At the HSE06 level, MgBeGaF7 (P213) shows a magnetic moment per formula unit of 0.00 μB. At the PBE level, ZrVGe (P4/nmm) shows a magnetic moment per formula unit of 0.00 μB. At the r2SCAN+rVV10 level, KY2CuTe4 (R3m) shows a magnetic moment per formula unit of 0.00 μB. According to r2SCAN, La6Al11TaO28 (C2) has a magnetic moment per formula unit of 0.00 μB. At the r2SCAN level, FeIr3 (P63/mmc) shows a magnetic moment per formula unit of 0.00 μB. According to r2SCAN, SrV2O4 (Pmmn) has a magnetic moment per formula unit of 0.00 μB. At the r2SCAN level, YbSnO3 (R-3) shows a magnetic moment per formula unit of 0.00 μB. At the r2SCAN+rVV10 level, KCuTiTe3 (Cmcm) shows a magnetic moment per formula unit of 0.00 μB.